With r2SCAN, we obtain for Cd4KP3 (Amm2) a net moment per formula unit of 0.00 μB.
With r2SCAN, we obtain for Fe3Mg2Si3N8 (P1) a net moment per formula unit of 4.0 μB.
With HSE06, we obtain for Ag2BaSiSe4 (I-42m) a net moment per formula unit of 0.00 μB.
Calculations on In3PdY4 (P4/mmm) with r2SCAN yield a net moment per formula unit of 0.00 μB.
Calculations on Ni7Fe5 (C2/m) with r2SCAN yield a net moment per formula unit of 19.15 μB.
Calculations on TiCo (Pm-3m) with WC (remark: doubtful) yield a net moment per formula unit of 0.68 μB.
With r2SCAN, we obtain for Zr2NH2 (P-3m1) a net moment per formula unit of 0.00 μB.
Calculations on C3N4 (carbon nitride) (I-42m) with PBE yield a net moment per formula unit of 0.00 μB.